DFT results

Compound & Space group & Theory & Unit-cell volume (6 atoms) [Å³] \\
\hline
Co₂Ni₃Ag & P4/mmm, #123 & PBEsol & 68.86 \\